First-principles data

compound & space group & system & method & remark & maximum zone-center phonon frequency (no LO-TO splitting) [cm^-1] \\
\hline
LaCu3As2 (lanthanum copper arsenide) & No. 164 & - & PET-OMat-S (machine-learned potential) & without LO-TO splitting & 193 \\
Nb-Co-Ir compound Nb4Co3Ir & No. 139 & -4.5% uniaxial deformation along [110], cell otherwise fixed & DFT (r2SCAN) & without LO-TO splitting & 302 \\
BGa3In2P6 & No. 25 & - & GFN1-xTB (tight binding) & without LO-TO splitting & 566 \\
Ru-Pt compound RuPt & No. 123 & under +1.12% shear between [001] and [100] & DFT-PBEsol & without LO-TO splitting & 214 \\
MgV5O10 (magnesium vanadium oxide) & No. 1 & - & r²SCAN+U & without LO-TO splitting & 786 \\
ScZn3InO6 (scandium zinc indium oxide) & No. 160 & external pressure of 2 GPa & DFT-PBEsol & without LO-TO splitting & 679 \\
MgHgCdS3 (magnesium mercury cadmium sulfide) & No. 44 & - & PET-OMAD-S (machine-learned potential) & without LO-TO splitting & 344 \\
AgN2P & No. 122 & - & DFT (r2SCAN) & without LO-TO splitting & 1099 \\